## CoF₈FeNa₂ (space group Cmmm)
r²SCAN+U results
net magnetic moment μ: 0.08 μ_B/atom

## CoPd₂Pt₆ (space group P6̄m2)
r2SCAN results
net magnetic moment μ: 0.00 μ_B/atom